{"compound": "RuMnScSi₂", "space_group": "I4̄m2, tetragonal", "method": "r²SCAN", "Sc 3d partial density of states at the Fermi level per eV per Sc atom": 0.45, "Mn 3d partial density of states at the Fermi level per eV per Mn atom": 0.26, "Ru 4d partial density of states at the Fermi level per eV per Ru atom": 0.43, "Si 3p partial density of states at the Fermi level per eV per Si atom": 0.13}
{"compound": "Sn₃Ba₄O₁₀", "space_group": "I4/mmm, tetragonal", "system": "at 300 K", "method": "r²SCAN", "median mean free path of heat carriers [nm]": 23, "median velocity of the phonons responsible for heat conduction [km s⁻¹]": 2.9, "median relaxation time of heat-carrying phonons [ps]": 8.5}
{"compound": "AgZnGaSe3", "space_group": "Cm", "system": "electrons", "method": "HSE06 + spin-orbit coupling", "300 K Seebeck coefficient when doped to 1e+18 carriers per cubic centimeter [uV/K]": -232, "300 K Seebeck coefficient when doped to 1e+19 carriers per cubic centimeter [uV/K]": -82, "300 K Seebeck coefficient when doped to 1e+20 carriers per cubic centimeter [uV/K]": -23}
{"compound": "Mn₂Ba₂CsH₁₁", "space_group": "I4/mmm, tetragonal", "method": "r²SCAN", "site-resolved magnetic moment (Ba) [μB]": 0.03, "site-resolved magnetic moment (Mn) [μB]": 2.98}